Calculated properties

Formula & Symmetry & Functional & Result \\
\hline
rhombohedral EuOF & R-3m & DFT-PBEsol & unit cell volume (hexagonal axes) 249.0 Å³; number of atoms in the cell 18 \\
rhombohedral W2SeS3 & R3m & r2SCAN+rVV10 & unit-cell volume (hexagonal axes) 675.7 Å³; number of formula units Z 6; volume per atom 18.77 Å³ \\
trigonal MoZrTa2C2 & P3m1 & PET-OMAD-S (machine-learned potential) & unit cell volume 83.11 Å³; number of atoms in the cell 6 \\
chalcopyrite CuAlSe2 & I-42d & PET-OMat-S+D3(BJ) (machine-learned potential) & unit-cell volume 340.8 Å³; number of formula units Z 4; volume per atom 21.30 Å³ \\
tetragonal Rh2NiHf3 & P4/mmm & optB86b-vdW & unit cell volume 99.84 Å³; number of atoms in the cell 6; volume per atom 16.64 Å³ \\
trigonal Zr3SSe5 & P3m1 & PET-OMAD-S+D3(BJ) (machine-learned potential) & volume of the conventional unit cell (Z = 1) 199.8 Å³ \\
Pd2Co2Ni2Ge3 & Amm2 & SevenNet-0 (machine-learned potential) & conventional cell volume (18 atoms) 238.1 Å³ \\
tetragonal SnNiPt2 & I4/mmm & DFT (LDA) & conventional cell volume 116.8 Å³; number of formula units Z 2; volume per atom 14.60 Å³ \\
hexagonal FeMnSb & P-62m & DFT-r2SCAN & volume of the unit cell (9 atoms) 146.4 Å³; volume per atom 16.27 Å³ \\
cubic Fe2Th & Fd-3m & DFT-PBEsol & unit-cell volume (24 atoms) 379.8 Å³ \\
trigonal Al2GaN3 & P3m1 & DFT-r2SCAN & unit cell volume (12 atoms) 128.8 Å³ \\
tetragonal Zn2Ag3F7 & I4/mmm & DFT-PBEsol & unit-cell volume (24 atoms) 316.9 Å³ \\